Computed values

We ran r²SCAN on TlYbGd2N (space group P4/mmm) and found that its magnetic moment per formula unit is 0.00 μB. When Al2CoRh (space group P4/mmm) is calculated with PBEsol, the total spin moment per formula unit is 0.18 μB. When Ta2HfGeC2 (space group P6_3/mmc) is calculated with r²SCAN, the total magnetic moment per formula unit is 0.00 μB. When calcite-type manganese(II) carbonate is calculated with SCAN (remark: in its own antiferromagnetic order), the magnetic moment is 0.00 μB/formula unit. We ran r²SCAN on Y2Si3O3N4 melilite and found that its total spin moment is 0.00 μB/formula unit. When rubidium aluminium sulfate (space group P-3) is calculated with r²SCAN, the total spin moment per formula unit is 0.00 μB. When Co2NbSc (space group P4/mmm) is calculated with MGGAC, the net moment per formula unit is 2.15 μB. We ran r²SCAN on Nb3Sc2Ge3 (space group Amm2) and found that its total spin moment is 0.00 μB/formula unit. When Lu4V3TcO14 (space group R-3m) is calculated with r2SCAN+U, the total magnetic moment is 6.00 μB per formula unit. When Cd5TiK (space group P3m1) is calculated with r²SCAN, the total spin moment is 0.02 μB per formula unit. When kappa-phase FeMo4Hf9 is calculated with r²SCAN (remark: the magnetic order is undecided), the total magnetic moment per formula unit is 1.11 μB. When LiEuCu2Ge2 (space group P-3m1) is calculated with r²SCAN, the magnetic moment is 0.00 μB per formula unit. When SnZr3O7 (space group Pmmn) is calculated with r²SCAN, the magnetic moment is 0.00 μB/formula unit. We ran r²SCAN on Al2Si2Te7 (space group C2) and found that its net magnetic moment is 0.00 μB per formula unit. When FeMnAs4 (space group P2/m) is calculated with rVV10 (remark: other calculations of this phase find no net moment), the magnetic moment is 1.00 μB/formula unit. We ran r²SCAN on InSc4Se6 (space group Cmcm) and found that its magnetic moment is 0.00 μB/formula unit.